A15 Ti3Ir / r2SCAN+rVV10 / atomization energy per atom: 6.19 eV/atom
Fe2(SeO3)3 (P63/m, no. 176) / DFT (r2SCAN) / atomization energy per atom: 4.14 eV/atom
β-NaFeO2-type ZnGeN2 / r2SCAN+rVV10 / atomization energy per atom: 4.23 eV/atom
AgBiP2S6 (P-1, no. 2) / DFT (r2SCAN) / atomization energy per atom: 3.29 eV/atom
L21 Pd2HfAl / DFT (r2SCAN) / atomization energy per atom: 5.40 eV/atom
monoclinic CaSi2O5 / r2SCAN+rVV10 / atomization energy per atom: 6.45 eV/atom
CeSi (Pnma) / r2SCAN+rVV10 / atomization energy per atom: 5.31 eV/atom
ZrPd (Cmcm, no. 63) / DFT (r2SCAN) / atomization energy per atom: 5.58 eV/atom